Calculations on electrons in MgOs3B4 [Cmcm] with r2SCAN + spin-orbit coupling (remark: The undoped crystal's own electrons and holes change the coefficient by 10 μV/K or more up to 10²¹ per cm³ at 300 K, up to 10²¹ at 600 K and up to 10²¹ at 900 K, and the second set's often at heavier doping and lower temperature too. Those values, of which some even have their sign reversed, hang on the overlap, and on giving electrons and holes the same relaxation time. r2SCAN can close a real gap. HSE06 gives these bands no gap) yield a Seebeck coefficient at 600 K (doping 1e+18 per cm³) of 0 μV/K, a Seebeck coefficient at 600 K (doping 1e+19 per cm³) of 0 μV/K and a Seebeck coefficient at 600 K (doping 1e+21 per cm³) of 4 μV/K. With HSE06 + spin-orbit coupling, we obtain for holes in Zn(AsF6)F [Imma] a Seebeck coefficient at 600 K (doping 1e+18 per cm³) of 711 μV/K, a Seebeck coefficient at 600 K (doping 1e+19 per cm³) of 513 μV/K, a Seebeck coefficient at 600 K (doping 1e+20 per cm³) of 316 μV/K and a Seebeck coefficient at 600 K (doping 1e+21 per cm³) of 133 μV/K. With r2SCAN + spin-orbit coupling, we obtain for holes in Mg4P6N12Te [I-43m] a Seebeck coefficient at 600 K (doping 1e+18 per cm³) of 746 μV/K, a Seebeck coefficient at 600 K (doping 1e+19 per cm³) of 548 μV/K, a Seebeck coefficient at 600 K (doping 1e+20 per cm³) of 351 μV/K and a Seebeck coefficient at 600 K (doping 1e+21 per cm³) of 160 μV/K. With HSE06 + spin-orbit coupling, we obtain for holes in Bi2Sn2Se5 [P-3m1] a Seebeck coefficient at 600 K (doping 1e+18 per cm³) of 124 μV/K, a Seebeck coefficient at 600 K (doping 1e+19 per cm³) of 228 μV/K, a Seebeck coefficient at 600 K (doping 1e+20 per cm³) of 255 μV/K and a Seebeck coefficient at 600 K (doping 1e+21 per cm³) of 93 μV/K. Calculations on electron transport in protoenstatite (MgSiO3) with HSE06 + spin-orbit coupling yield a Seebeck coefficient at 600 K (doping 1e+18 per cm³) of -477 μV/K, a Seebeck coefficient at 600 K (doping 1e+19 per cm³) of -282 μV/K and a Seebeck coefficient at 600 K (doping 1e+20 per cm³) of -112 μV/K. With HSE06 + spin-orbit coupling, we obtain for electron transport in trigonal BaCa(SO4)2 [P-3m1] a Seebeck coefficient at 600 K (doping 1e+18 per cm³) of -527 μV/K, a Seebeck coefficient at 600 K (doping 1e+19 per cm³) of -330 μV/K and a Seebeck coefficient at 600 K (doping 1e+20 per cm³) of -149 μV/K. With r2SCAN + spin-orbit coupling, we obtain for holes in rhombohedral ZnInPS [R3m] a Seebeck coefficient at 600 K (doping 1e+18 per cm³) of 599 μV/K, a Seebeck coefficient at 600 K (doping 1e+19 per cm³) of 403 μV/K, a Seebeck coefficient at 600 K (doping 1e+20 per cm³) of 221 μV/K and a Seebeck coefficient at 600 K (doping 1e+21 per cm³) of 73 μV/K. Calculations on electrons in SrCaP2 [P-62m] with HSE06 + spin-orbit coupling yield a Seebeck coefficient at 600 K (doping 1e+18 per cm³) of -626 μV/K, a Seebeck coefficient at 600 K (doping 1e+19 per cm³) of -431 μV/K, a Seebeck coefficient at 600 K (doping 1e+20 per cm³) of -260 μV/K and a Seebeck coefficient at 600 K (doping 1e+21 per cm³) of -123 μV/K. Calculations on holes in trigonal InGeO3 [P-31m] with r2SCAN + spin-orbit coupling yield a Seebeck coefficient at 600 K (doping 1e+18 per cm³) of 678 μV/K, a Seebeck coefficient at 600 K (doping 1e+19 per cm³) of 480 μV/K, a Seebeck coefficient at 600 K (doping 1e+20 per cm³) of 287 μV/K and a Seebeck coefficient at 600 K (doping 1e+21 per cm³) of 126 μV/K. Calculations on holes in rhombohedral Ba2Sr(AsO4)2 [R-3m] with HSE06 + spin-orbit coupling yield a Seebeck coefficient at 600 K (doping 1e+18 per cm³) of 792 μV/K, a Seebeck coefficient at 600 K (doping 1e+19 per cm³) of 594 μV/K, a Seebeck coefficient at 600 K (doping 1e+20 per cm³) of 396 μV/K and a Seebeck coefficient at 600 K (doping 1e+21 per cm³) of 203 μV/K. Calculations on holes in tetragonal NaLi3(NH2)4 [I-4] with HSE06 + spin-orbit coupling yield a Seebeck coefficient at 600 K (doping 1e+18 per cm³) of 862 μV/K, a Seebeck coefficient at 600 K (doping 1e+19 per cm³) of 664 μV/K, a Seebeck coefficient at 600 K (doping 1e+20 per cm³) of 466 μV/K and a Seebeck coefficient at 600 K (doping 1e+21 per cm³) of 266 μV/K. With r2SCAN + spin-orbit coupling, we obtain for holes in monoclinic SbF5 [C2/c] (remark: The holes are so heavy that they may hop rather than move in bands, which the calculation assumes) a Seebeck coefficient at 600 K (doping 1e+18 per cm³) of 863 μV/K, a Seebeck coefficient at 600 K (doping 1e+19 per cm³) of 665 μV/K, a Seebeck coefficient at 600 K (doping 1e+20 per cm³) of 466 μV/K and a Seebeck coefficient at 600 K (doping 1e+21 per cm³) of 266 μV/K. Calculations on electrons in Ba2PtHfO6 [Fm-3m] with r2SCAN + spin-orbit coupling yield a Seebeck coefficient at 600 K (doping 1e+18 per cm³) of -722 μV/K, a Seebeck coefficient at 600 K (doping 1e+19 per cm³) of -523 μV/K, a Seebeck coefficient at 600 K (doping 1e+20 per cm³) of -326 μV/K and a Seebeck coefficient at 600 K (doping 1e+21 per cm³) of -143 μV/K. Calculations on holes in NaCl-type LaN with r2SCAN + spin-orbit coupling (remark: The undoped crystal's own electrons and holes change the coefficient by 10 μV/K or more up to 10¹⁹ per cm³ at 300 K, up to 10²⁰ at 600 K and up to 10²⁰ at 900 K, and the second set's often at heavier doping and lower temperature too. Those values, of which some even have their sign reversed, hang on the gap, and on giving electrons and holes the same relaxation time. r2SCAN usually makes a gap too narrow. HSE06 gives these bands a gap of 0.65 eV) yield a Seebeck coefficient at 600 K (doping 1e+18 per cm³) of -74 μV/K, a Seebeck coefficient at 600 K (doping 1e+19 per cm³) of -33 μV/K, a Seebeck coefficient at 600 K (doping 1e+20 per cm³) of 204 μV/K and a Seebeck coefficient at 600 K (doping 1e+21 per cm³) of 130 μV/K. With HSE06 + spin-orbit coupling, we obtain for electron transport in vacancy-ordered double perovskite Cs2ZrCl6 a Seebeck coefficient at 600 K (doping 1e+18 per cm³) of -790 μV/K, a Seebeck coefficient at 600 K (doping 1e+19 per cm³) of -592 μV/K, a Seebeck coefficient at 600 K (doping 1e+20 per cm³) of -394 μV/K and a Seebeck coefficient at 600 K (doping 1e+21 per cm³) of -194 μV/K. Calculations on electron transport in orthorhombic Rb2S3 [Cmc21] with r2SCAN + spin-orbit coupling yield a Seebeck coefficient at 600 K (doping 1e+18 per cm³) of -578 μV/K, a Seebeck coefficient at 600 K (doping 1e+19 per cm³) of -381 μV/K, a Seebeck coefficient at 600 K (doping 1e+20 per cm³) of -194 μV/K and a Seebeck coefficient at 600 K (doping 1e+21 per cm³) of -56 μV/K.